Calculated properties

Fr2KGaCl6 [Fm-3m] by r²SCAN+rVV10 shifted to the HSE06 gap => onset of direct absorption at 10 per μm 5.89 eV, direct absorption at 589 nm 0.00 per μm, efficiency of an ideal solar cell 0.5 μm thick by direct absorption 0.0 %
MgCd3SeTe3 [Cm] by DFT-r2SCAN => hole mass (harmonic mean over directions) 0.440 m_e
BaSrZr2O6 [Pmm2] by DFT-r2SCAN => volume 14.6 Å³/atom
HfNbTi3C5 [I4mm], neutral Ti monovacancy (V_Ti) (site 2 of 3), 50-atom cell, chemical potentials of the pure elements by r²SCAN-L (remark: doubtful: it includes the strain energy of another functional's geometry) => formation energy 8.16 eV